Calculated properties

[self-consistent phonons (a learned potential corrected by r²SCAN+rVV10, on DFT's structure as the potential relaxed it when warm)] trigonal ordered AgMg2.5Cd1.5I9 [P321]: anharmonicity measure σ^A at 300 K without zero-point motion (SCPH, r2SCAN-corrected potential) = 0.35, lowest cell-doubling ω_static (SCPH, 300 K, r2SCAN-corrected MLP) = 9 cm-1, static-limit frequency of the softest q = 0 optical phonon at 300 K from SCPH with a machine-learned force field corrected to r²SCAN = 10 cm-1, SCPH static frequency of the lowest Γ-point optical mode (if polar) at 300 K with an r2SCAN-corrected MLIP = 10 cm-1, SCPH lowest static phonon frequency of the superlattice at 300 K with an interatomic potential corrected to the r2SCAN level = 9 cm-1, lattice vibrational entropy at T = 300 K (SCPH, ML force field corrected to r2SCAN) = 669 J/(mol K)